According to PBE+D3(BJ), NaSbSeTe (Pmn21) has a volume of the conventional unit cell of 223.8 Å³ and a number of atoms in the cell of 8.

According to r2SCAN meta-GGA, tetragonal CoNiSnSi (P4mm, No. 99) has a volume of the conventional unit cell of 54.69 Å³ and a number of formula units Z of 1.

According to DFT (PBEsol), CsPbBrCl₂ perovskite (P4/mmm, No. 123) has a volume of the conventional unit cell (Z = 1) of 185.6 Å³ and a volume per atom of 37.12 Å³.

According to r2SCAN meta-GGA, tetragonal RbMgAs (P4/nmm, No. 129) has a volume of the conventional unit cell (Z = 2) of 171.8 Å³.

At the r2SCAN meta-GGA level, Ba2CaRhO6 (Fm-3m) shows a volume of the conventional unit cell (40 atoms) of 581.2 Å³.

At the PET-MAD-S 1.6 (machine-learned potential) level, hexagonal RbAgTe (P-6m2, No. 187) shows a volume of the conventional unit cell (3 atoms) of 104.6 Å³.

According to r²SCAN+rVV10, rhombohedral BiSbSe₃ (R3m, No. 160) has a volume of the conventional unit cell (hexagonal axes, Z = 3) of 423.8 Å³ and a volume per atom of 28.25 Å³.

According to MACE-MPA-0 (machine-learned potential), trigonal PdNi₂InSb (P3m1, No. 156) has a volume of the conventional unit cell of 84.11 Å³ and a number of formula units Z of 1.